Calculations on rhombohedral GeNi$_3$Sc$_2$ in R$\bar{3}$m, rhombohedral with DFT (r2SCAN) yield a Sc 3d contribution to N(E$_F$) in states per eV per Sc atom of 0.53, a Ni 3d contribution to N(E$_F$) in states per eV per Ni atom of 0.37, a Ge 4s contribution to N(E$_F$) in states per eV per Ge atom of 0.034 and a Ge 4p contribution to N(E$_F$) in states per eV per Ge atom of 0.26.
Calculations on Ga2MoO6 in P42/mnm with DFT (r2SCAN) yield a largest eigenvalue of κ$_{lat}$ (r2SCAN, phonon BTE, T = 300 K) of 5.03 W m⁻¹ K⁻¹.
Calculations on CaPtO3 in P6322 with DFT (r2SCAN) yield an electric field gradient V$_{zz}$ at Ca of -1.83 ×10²¹ V/m², an EFG asymmetry parameter η at the Ca site of 0.00, a size of the Ca NMR quadrupolar coupling C$_Q$ of 1.81 MHz, a highest-frequency Ca NQR line of 0.387 MHz, an electric field gradient V$_{zz}$ at O of -14.1 ×10²¹ V/m² and an EFG asymmetry parameter η at the O site of 0.21.
With DFT (r2SCAN), we obtain for cubic Mg$_6$O$_8$Sn in Fm$\bar{3}$m, cubic (calculated at 300 K) a median heat-carrier MFP of 55 nm, a thermal-conductivity-weighted median phonon group velocity of 4.6 km s⁻¹ and a median phonon lifetime (heat-carrying modes) of 9.3 ps.
With DFT (r2SCAN), we obtain for half-Heusler PdSbY in F$\bar{4}$3m, cubic a 4d-projected electron count per Y site in the occupied bands of 2.0, an occupied Y 4d band center relative to the valence band maximum of -2.91 eV, a 4d-projected electron count per Pd site in the occupied bands of 9.3, an occupied Pd 4d band center relative to the valence band maximum of -3.83 eV, a 5s-projected electron count per Sb site in the occupied bands of 1.5 and an occupied Sb 5s band center relative to the valence band maximum of -10.09 eV.
With r2SCAN+rVV10 with HSE06 band edges, we obtain for the Mg(0001)/single-layer PtSe$_2$ junction (remark: the sheet didn't stay whole; this method failed a lab check: a barrier's change between two contacts, against spectra) a φ$_{Bn}$ of 1.324 eV and a φ$_{Bp}$ of 0.418 eV.
Calculations on monoclinic Ag$_3$CaO$_{13}$P$_3$ in P2$_1$/m, monoclinic with DFT (r2SCAN) yield a mean Ag Bader volume of 14.1 Å³, a mean Ca Bader volume of 12.4 Å³, a mean P Bader volume of 2.9 Å³ and a mean O Bader volume of 14.8 Å³.
With DFT (r2SCAN), we obtain for monoclinic O$_6$Rb$_3$RuSr$_2$ in C2/m, monoclinic a calculated E$_g$^dir of 1.71 eV.